DFT results

crystal	space group	method	remark	result
zinc blende aluminum phosphide	F-43m, no. 216	PW91	-	cell volume 166.7 Å³; number of formula units Z 4; volume per atom 20.84 Å³
Cd4ZnS3Se2	R3m	PBEsol	-	cell volume (hexagonal axes, 30 atoms) 749.3 Å³
MoZr2C	P-6m2, no. 187	HSE06	-	cell volume (Z = 2) 133.0 Å³
PtRu9	P-6m2, no. 187	r2SCAN	-	cell volume 136.8 Å³; number of atoms in the cell 10
Ni2Ag2CdGe	P-6m2	PBE	-	cell volume 92.90 Å³; number of formula units Z 1
Ag3Pd2Li	Cmmm, no. 65	r2SCAN	-	cell volume (12 atoms) 189.2 Å³
ordered Sn0.5Ge0.5Te	Pmn2_1, no. 31	rVV10	-	cell volume 255.7 Å³; number of atoms in the cell 8
AcBiSb2O8	C2	r2SCAN	-	cell volume (Z = 2) 341.8 Å³
Ba3SSe2	Immm, no. 71	r2SCAN	-	cell volume (12 atoms) 425.6 Å³; volume per atom 35.47 Å³
Pu2NiBaS4	Cmcm, no. 63	r2SCAN	-	cell volume (Z = 4) 741.1 Å³
orthorhombic platinum monogermanide	-	PBE+D3	-	cell volume 130.3 Å³; number of formula units Z 4
Al2TiSr3O9	P-3m1, no. 164	PBEsol	-	cell volume (15 atoms) 168.1 Å³; volume per atom 11.20 Å³
Ga4Cd3PtSr2	P-4m2, no. 115	HISS	-	cell volume (Z = 1) 229.8 Å³; volume per atom 22.98 Å³
PZT 50/50	P4mm, no. 99	SCAN	-	cell volume (10 atoms) 135.0 Å³
VMn2S4	P-1, no. 2	r2SCAN+rVV10	-	cell volume 120.0 Å³; number of atoms in the cell 7
Zr2PbO2	I4/mmm	HSE06	-	cell volume (Z = 2) 161.3 Å³
AlGaB2P4	Pm, no. 6	PBEsol	-	cell volume 125.8 Å³; number of formula units Z 1
Ag2MgSr3	P4/mmm, no. 123	SG4	-	cell volume (Z = 1) 185.8 Å³
SnGeSi10	Cm, no. 8	PBE	-	cell volume (Z = 2) 524.9 Å³
SnZrO4	I-4m2, no. 119	HSE06	-	cell volume (12 atoms) 167.6 Å³; volume per atom 13.96 Å³
GaZnSrO	P4/nmm, no. 129	r2SCAN	-	cell volume (Z = 2) 142.1 Å³; volume per atom 17.76 Å³
MoSnSSe3	Cm	r2SCAN+rVV10	-	cell volume 281.7 Å³; number of atoms in the cell 12
ZnCaPH	R-3m, no. 166	MACE-MPA-0+D3(BJ) (machine-learned potential)	-	cell volume (hexagonal axes) 388.2 Å³; number of atoms in the cell 24
GaPt2Sc3	P4/mmm, no. 123	PBEsol	-	cell volume (Z = 1) 105.2 Å³
SnPt2Pu2	P4/mbm, no. 127	r2SCAN	-	cell volume (Z = 2) 228.0 Å³
Ga4Mn2Hf	Immm, no. 71	HSE06	doubtful	cell volume (Z = 2) 234.6 Å³; volume per atom 16.76 Å³
OsLa3	Pnma, no. 62	r2SCAN	-	cell volume 501.9 Å³; number of formula units Z 4
lutetium tantalate	I4_1/amd, no. 141	HSE06	-	cell volume (Z = 4) 342.1 Å³
palladium	Fm-3m, no. 225	GFN1-xTB (tight binding)	-	cell volume 63.27 Å³; number of atoms in the cell 4
HgCu2Rb4O4	P2_1/c, no. 14	r2SCAN+U	-	cell volume (44 atoms) 1040 Å³
2H-AlAuO2	-	r2SCAN+rVV10	-	cell volume (8 atoms) 88.24 Å³
AuPd8	I4/mmm, no. 139	PET-MAD-S 1.6 (machine-learned potential)	-	cell volume 274.6 Å³; number of atoms in the cell 18